Calculated properties

## cubic double perovskite NbCrSr2O6
rSCAN results
remark: not the ground state
total magnetic moment: 3.0 μB/formula unit

## WNbO4 (P-1, no. 2)
r²SCAN results
total magnetic moment: 0.00 μB/formula unit